Calculated properties

Q: What does r2SCAN give for Al₂Ga₃ (No. 2)?
A: The states at the Fermi level per eV per atom of its element (Ga 4s) is 0.11, the states at the Fermi level per eV per atom of its element (Ga 4p) is 0.25 and the states at the Fermi level per eV per atom of its element (Al 3p) is 0.21.

Q: What does r2SCAN give for YPd4Zn2Al (R-3m)?
A: The states at the Fermi level per eV per atom of its element (Y 4d) is 0.58, the states at the Fermi level per eV per atom of its element (Pd 4d) is 0.20, the states at the Fermi level per eV per atom of its element (Zn 3d) is 0.008 and the states at the Fermi level per eV per atom of its element (Al 3p) is 0.39.

Task: estimate the r2SCAN result for MgY₃C (No. 221).
Answer: states at the Fermi level per eV per atom of its element (Y 4d) 0.50 and states at the Fermi level per eV per atom of its element (C 2p) 0.048

Task: estimate the r2SCAN result for AuNdSb (No. 194).
Answer: states at the Fermi level per eV per atom of its element (Nd 5d) 0.078, states at the Fermi level per eV per atom of its element (Au 5d) 0.008, states at the Fermi level per eV per atom of its element (Sb 5s) 0.010 and states at the Fermi level per eV per atom of its element (Sb 5p) 0.020

Task: estimate the r2SCAN result for La2IrGa8 (P4/mmm).
Answer: states at the Fermi level per eV per atom of its element (La 5d) 0.40, states at the Fermi level per eV per atom of its element (La 4f) 0.11, states at the Fermi level per eV per atom of its element (Ir 5d) 0.30, states at the Fermi level per eV per atom of its element (Ga 4s) 0.056 and states at the Fermi level per eV per atom of its element (Ga 4p) 0.24

Task: estimate the r2SCAN result for SnRh₂BaP (No. 107).
Answer: states at the Fermi level per eV per atom of its element (Ba 5d) 0.52, states at the Fermi level per eV per atom of its element (Rh 4d) 0.30, states at the Fermi level per eV per atom of its element (Sn 5s) 0.037, states at the Fermi level per eV per atom of its element (Sn 5p) 0.40 and states at the Fermi level per eV per atom of its element (P 3p) 0.22

Q: What does r2SCAN give for Zr2TiNiPd3As4 (Pm)?
A: The states at the Fermi level per eV per atom of its element (Zr 4d) is 0.19, the states at the Fermi level per eV per atom of its element (Ti 3d) is 0.41, the states at the Fermi level per eV per atom of its element (Ni 3d) is 0.17, the states at the Fermi level per eV per atom of its element (Pd 4d) is 0.062, the states at the Fermi level per eV per atom of its element (As 4s) is 0.003 and the states at the Fermi level per eV per atom of its element (As 4p) is 0.068.

Q: What does r2SCAN give for RuCo₂Zr₆ (No. 71)?
A: The states at the Fermi level per eV per atom of its element (Zr 4d) is 0.91, the states at the Fermi level per eV per atom of its element (Co 3d) is 0.56 and the states at the Fermi level per eV per atom of its element (Ru 4d) is 0.34.

Q: What does r2SCAN give for GaAu₂Pd₃ (No. 65)?
A: The states at the Fermi level per eV per atom of its element (Pd 4d) is 0.19, the states at the Fermi level per eV per atom of its element (Au 5d) is 0.087, the states at the Fermi level per eV per atom of its element (Ga 4s) is 0.049 and the states at the Fermi level per eV per atom of its element (Ga 4p) is 0.32.

Q: What does r2SCAN give for A15 IrMo₃?
A: The states at the Fermi level per eV per atom of its element (Mo 4d) is 1.02 and the states at the Fermi level per eV per atom of its element (Ir 5d) is 1.10.

Task: estimate the r2SCAN result for SnIn₂Pt₃Y₃ (No. 38).
Answer: states at the Fermi level per eV per atom of its element (Y 4d) 0.62, states at the Fermi level per eV per atom of its element (Pt 5d) 0.16, states at the Fermi level per eV per atom of its element (In 5s) 0.020, states at the Fermi level per eV per atom of its element (In 5p) 0.50, states at the Fermi level per eV per atom of its element (Sn 5s) 0.017 and states at the Fermi level per eV per atom of its element (Sn 5p) 0.33

Q: What does r2SCAN give for Ir₂Mg₃Si₃ (No. 62)?
A: The states at the Fermi level per eV per atom of its element (Ir 5d) is 0.26 and the states at the Fermi level per eV per atom of its element (Si 3p) is 0.30.

Task: estimate the r2SCAN result for RhFe₄ (No. 87).
Answer: states at the Fermi level per eV per atom of its element (Fe 3d) 0.39 and states at the Fermi level per eV per atom of its element (Rh 4d) 0.23

Q: What does r2SCAN give for Sc₆Ge₂Te₃Se (No. 12)?
A: The states at the Fermi level per eV per atom of its element (Sc 3d) is 0.69, the states at the Fermi level per eV per atom of its element (Ge 4s) is 0.003, the states at the Fermi level per eV per atom of its element (Ge 4p) is 0.070, the states at the Fermi level per eV per atom of its element (Te 5s) is 0.002, the states at the Fermi level per eV per atom of its element (Te 5p) is 0.066 and the states at the Fermi level per eV per atom of its element (Se 4p) is 0.041.

Task: estimate the r2SCAN result for TaIrSi (Pnma).
Answer: states at the Fermi level per eV per atom of its element (Ta 5d) 0.28, states at the Fermi level per eV per atom of its element (Ir 5d) 0.17 and states at the Fermi level per eV per atom of its element (Si 3p) 0.033

Q: What does r2SCAN give for SnGaZr₄N₂ (No. 187)?
A: The states at the Fermi level per eV per atom of its element (Zr 4d) is 0.62, the states at the Fermi level per eV per atom of its element (Ga 4s) is 0.021, the states at the Fermi level per eV per atom of its element (Ga 4p) is 0.25, the states at the Fermi level per eV per atom of its element (Sn 5s) is 0.037, the states at the Fermi level per eV per atom of its element (Sn 5p) is 0.22 and the states at the Fermi level per eV per atom of its element (N 2p) is 0.073.

Q: What does r2SCAN+rVV10 give for Y₆Ge₂Te₃S (No. 12)?
A: The states at the Fermi level per eV per atom of its element (Y 4d) is 0.53, the states at the Fermi level per eV per atom of its element (Ge 4s) is 0.003, the states at the Fermi level per eV per atom of its element (Ge 4p) is 0.10, the states at the Fermi level per eV per atom of its element (Te 5s) is 0.003, the states at the Fermi level per eV per atom of its element (Te 5p) is 0.075 and the states at the Fermi level per eV per atom of its element (S 3p) is 0.039.

Task: estimate the r2SCAN result for In₂IrY₆ (No. 38).
Answer: states at the Fermi level per eV per atom of its element (Y 4d) 0.87, states at the Fermi level per eV per atom of its element (Ir 5d) 0.30, states at the Fermi level per eV per atom of its element (In 5s) 0.034 and states at the Fermi level per eV per atom of its element (In 5p) 0.58

Q: What does r2SCAN give for GaCoV₄C₂ (No. 187)?
A: The states at the Fermi level per eV per atom of its element (V 3d) is 0.72, the states at the Fermi level per eV per atom of its element (Co 3d) is 0.35, the states at the Fermi level per eV per atom of its element (Ga 4s) is 0.002, the states at the Fermi level per eV per atom of its element (Ga 4p) is 0.056 and the states at the Fermi level per eV per atom of its element (C 2p) is 0.028.

Task: estimate the r2SCAN result for Mo₃W₄Ta (No. 47).
Answer: states at the Fermi level per eV per atom of its element (Ta 5d) 0.29, states at the Fermi level per eV per atom of its element (W 5d) 0.31 and states at the Fermi level per eV per atom of its element (Mo 4d) 0.34

Task: estimate the r2SCAN result for Au₅Ge₂Bi₂ (No. 12).
Answer: states at the Fermi level per eV per atom of its element (Au 5d) 0.083, states at the Fermi level per eV per atom of its element (Ge 4s) 0.062, states at the Fermi level per eV per atom of its element (Ge 4p) 0.37, states at the Fermi level per eV per atom of its element (Bi 6s) 0.015 and states at the Fermi level per eV per atom of its element (Bi 6p) 0.53

Q: What does r2SCAN give for CoMg₂BaH₈ (No. 164)?
A: The states at the Fermi level per eV per atom of its element (Ba 5d) is 0.38, the states at the Fermi level per eV per atom of its element (Co 3d) is 0.70 and the states at the Fermi level per eV per atom of its element (H 1s) is 0.057.

Task: estimate the r2SCAN result for GaMn₂ (No. 139).
Answer: states at the Fermi level per eV per atom of its element (Mn 3d) 0.96, states at the Fermi level per eV per atom of its element (Ga 4s) 0.036 and states at the Fermi level per eV per atom of its element (Ga 4p) 0.25

Task: estimate the r2SCAN+rVV10 result for Bi₃RhSr₃ (No. 12).
Answer: states at the Fermi level per eV per atom of its element (Sr 4d) 0.28, states at the Fermi level per eV per atom of its element (Rh 4d) 0.93, states at the Fermi level per eV per atom of its element (Bi 6s) 0.019 and states at the Fermi level per eV per atom of its element (Bi 6p) 0.48